Simulation summary

With GLLB-SC, we obtain for Hg3Cd5S7Se (P3m1, trigonal) (at the lattice parameters of Hg3Zn5S7Se) a hole effective mass (harmonic mean over directions) of 0.305 m_0.
With r2SCAN meta-GGA, we obtain for Sn2GeN4 (Imma, orthorhombic) a hole effective mass (harmonic mean over directions) of 0.848 m_0, a G_VRH of 116.0 GPa, a VRH Young's modulus of 291.4 GPa, a Poisson's ratio (Voigt–Reuss–Hill average) of 0.256, a theoretical Vickers hardness (H_v, empirical model) of 17.51 GPa and a longitudinal sound velocity v_l (polycrystalline) of 7.034 km/s.
Calculations on LiZnAs (P4/nmm) with r2SCAN meta-GGA yield a hole effective mass (harmonic mean over directions) of 0.285 m_0.
With DFT-LDA, we obtain for BaLi2GeSSe3 (P1, triclinic) a hole effective mass (harmonic mean over directions) of 0.812 m_0.
Calculations on C16H11BrO (P21/c) (at 1.5 GPa) with r2SCAN+D3(BJ) yield a hole effective mass (harmonic mean over directions) of 3.147 m_0.
With BEEF-vdW, we obtain for SrPdBi2O6 (R3) (remark: doubtful) a hole effective mass (harmonic mean over directions) of 6.717 m_0.
Calculations on C16H28N2O2Hg (C2, monoclinic) with r2SCAN+D3(BJ) yield a hole effective mass (harmonic mean over directions) of 4.688 m_0.
With rVV10, we obtain for C14H12O8S4 (P-1, triclinic) (under uniaxial strain of +1% in the [001] direction, other dimensions fixed) a hole effective mass (harmonic mean over directions) of 2.136 m_0, an energy difference ΔE with respect to the unstrained lattice of 0.102 meV per atom and a uniaxial stress (tension positive) of 0.291 GPa.